First-principles data

At the r²SCAN+rVV10 level, tetragonal MgIn₂Se₄ (magnesium indium selenide) [P4̄2m, no. 111] shows a shear modulus of 17.7 GPa, a Young's modulus of 45.9 GPa, a Poisson ratio of 0.29, a density of 4.81 g/cm³, a hydrostatic bulk modulus of 36.6 GPa and a universal anisotropy index of 1.5. At the DFT (LDA) level, orthorhombic intermetallic Zr₈Rh₂CuAg [Pmmm, no. 47] (1/1 superlattice) shows a theoretical band gap of 0.0 eV. At the DFT-r2SCAN level, trigonal intermetallic MgAg₃Ga₇ [P3m1, no. 156] shows a unscreened plasma energy of free electrons of 6.68 eV, a least unscreened plasma energy over polarisations of 5.29 eV, a lowest plasmon of 12.07 eV, a plasmonic quality −ε1/ε2 at 633 nm of 1.3, a sunlight absorbed by an opaque piece of 16 % and a daylight through a 10 nm film of 14 %. According to DFT-r2SCAN, tetragonal intermetallic LaZnSn₂ [P4/nmm, no. 129] has a volume of 26 Å³ per atom. According to r²SCAN+rVV10, Y2MgTe4 [C2/m] has a bulk modulus of 40 GPa. According to DFT-r2SCAN, trigonal YTiSbO₆ [P312, no. 149] (evaluated at temperature T = 600 K) has a lattice thermal conductivity (a) of 4.6 W/(m K), a lattice thermal conductivity (b) of 4.6 W/(m K) and a lattice thermal conductivity (c) of 3.6 W/(m K). At the r²SCAN with HSE06 band edges level, N on O's site in MgP2O6 [C2/c] (site 8f at 0.08 0.11 0.15) (remark: further charges may be stable) shows a zero phonon line (electron capture at charge 0) of 5.25 eV, a relaxation energy (electron capture at charge 0) of 1.40 eV, a mean phonon energy (electron capture at charge 0) of 98 meV, a lower bound on the Huang Rhys factor (electron capture at charge 0) of 14.3, a classical barrier to nonradiative capture (electron capture at charge 0) of 2.64 eV and an emission peak if radiative (electron capture at charge 0) of 3.85 eV. According to r²SCAN+rVV10, triclinic C₁₆H₁₄CoN₄O₂S₂ [P1̄, no. 2] has a mean Bader basin volume (Co) of 9.8 Å³, a mean Bader basin volume (C) of 10.0 Å³, a mean Bader basin volume (O) of 18.6 Å³, a mean Bader basin volume (N) of 15.1 Å³, a mean Bader basin volume (H) of 6.0 Å³ and a mean Bader basin volume (S) of 29.3 Å³. At the DFT-r2SCAN level, tetragonal LaNiSb₂ (lanthanum nickel antimonide) [I4/mmm, no. 139] shows an absorption of a small sphere in water (400 to 700 nm) of 19 μm²/μm³ and an absorption of a small sphere in water (700 to 1350 nm) of 5.9 μm²/μm³. At the DFT-r2SCAN level, rhombohedral intermetallic Sr₂Mg₁₆In [R3m, no. 160] shows an electrons per atom (filled shells, In 5s) of 1.7, a band centre from the Fermi level (filled shells, In 5s) of -5.40 eV, an electrons per atom (filled shells, In 5p) of 3.7 and a band centre from the Fermi level (filled shells, In 5p) of -2.16 eV. At the DFT-r2SCAN level, wurtzite-stannite Cu₂HgSiSe₄ shows a Frohlich coupling (hole) of 0.60 and a Frohlich coupling (electron) of 0.25. According to r²SCAN+rVV10, monoclinic Tl₂Cu₂USe₄ (thallium copper uranium selenide) [C2/m, no. 12] has an electrons per atom (filled shells, U 5f) of 3.0, a band centre from the valence band top (filled shells, U 5f) of -0.92 eV, an electrons per atom (filled shells, Se 4p) of 4.5 and a band centre from the valence band top (filled shells, Se 4p) of -3.42 eV. According to DFT-r2SCAN, the (001) face of monoclinic intermetallic Co₂Pt [C2/m, no. 12] (terminated by Co over Pt) has a work function of 4.6 eV. According to DFT-r2SCAN, orthorhombic intermetallic NiPd₄Au [Pmmm, no. 47] has a reflectance (450 nm) of 60 %, a reflectance (550 nm) of 64 %, a reflectance (633 nm) of 67 % and a reflectance (650 nm) of 67 %. According to DFT-r2SCAN, orthorhombic intermetallic ErPtZn [Pnma, no. 62] has a permittivity at 633 nm (ε1) of -5.2 and a permittivity at 633 nm (ε2) of 13. According to PET-OMat-S (machine-learned potential), orthorhombic V₃B₃C [Cmcm, no. 63] has a volume of 9 Å³ per atom. According to DFT-HSE06, cubic CdBi₃N (cadmium bismuth nitride) [Pm3̄m, no. 221] (remark: without LO-TO splitting) has a top optical phonon of 80 cm⁻¹. At the r²SCAN+U+rVV10 shifted to the HSE06 gap level, trigonal KBiMnBr₆ (potassium bismuth manganese bromide) [P3̄1c, no. 163] shows an onset of direct absorption at 1 per μm of 4.33 eV, a theoretical onset above band gap of 0.02 eV, an onset of direct absorption at 10 per μm of 4.44 eV, a direct absorption at 589 nm of 0.00 per μm and an efficiency of an ideal solar cell 0.5 μm thick by direct absorption of 0.0 %. At the DFT-HSE06 level, V6O11 [P-1] shows a sizes of the largest moments within atomic spheres (V) of 1.45 μB. According to DFT-r2SCAN, Hf3AuN [Pm-3m] (-2% biaxial strain in the (110) plane) has a density of states within about 0.2 eV of the Fermi level of 0.525 states/eV per atom, an energy relative to the unstrained cell of 13.58 meV/atom and a mean in-plane stress, positive in tension of -6.771 GPa. According to DFT-r2SCAN, tetragonal CuAuAl₂Se₄ (copper gold aluminum selenide) [I4̄2m, no. 121] has a mean phonon frequency (Cu) of 116 cm-1, a mean phonon frequency (Au) of 39 cm-1, a mean phonon frequency (Al) of 295 cm-1 and a mean phonon frequency (Se) of 158 cm-1. According to r²SCAN+U, LiFeSi2O6 [P21/c] (at 600 K) has a median speed (heat carriers along the best direction) of 2.8 km/s and a median lifetime (heat carriers along the best direction) of 0.80 ps. At the DFT-PBEsol level, orthorhombic MgCdHg₂S₄ (magnesium cadmium mercury sulfide) [Pmm2, no. 25] (remark: without LO-TO splitting) shows a top optical phonon of 343 cm⁻¹. At the r²SCAN+rVV10 level, triclinic USe₂I₂ [P1̄, no. 2] shows a volume of 35 Å³ per atom.